Computed values

At the PBEsol level, orthorhombic Mn3Al2Ge (Cmmm) shows a current-weighted average electron MFP ⟨ℓ⟩ at room temperature of 4.5 nm and an absolute spin polarisation of the current of 0.0 %. According to PBEsol, monoclinic FeNi3 (C2/m) has a current-weighted average electron MFP ⟨ℓ⟩ at room temperature of 63 nm and a current spin polarization (majority spin positive) of 91 %. At the PBEsol level, MnPdAs (P-62m) shows a current-weighted average electron MFP ⟨ℓ⟩ at room temperature of 3.4 nm and a current spin polarization (majority spin positive) of 61 %.